Ti3InN4 in Pm-3m; PBEsol; average volume per atom: 10.2 Å³ per atom